| compound | symmetry | functional | saturation magnetic polarisation Js [T] | P(EF) [%] |
|---|---|---|---|---|
| GaFe2 | P63/mmc, #194 | r2SCAN | 1.60 | -51 |
| CuNi3 | I4/mmm, #139 | r2SCAN | 0.52 | -63 |
| Zr3NbFe8 | R3m | r2SCAN | 0.97 | 13 |
| KCr2Se4 | P2/m | r2SCAN+rVV10 | 0.35 | 65 |